the bands' velocities (r2SCAN, with PBEsol's spin-orbit correction) predicts that cubic GeTa in P213 has a ħω_p (r2SCAN, incl. any SOC correction) of 4.12 eV.
the bands' velocities (r2SCAN, with PBEsol's spin-orbit correction) gives tetragonal Ta2Si (ditantalum silicide) in I4/mcm (spin-orbit: if heavy) a ħω_p (r2SCAN, incl. any SOC correction) of 2.93 eV.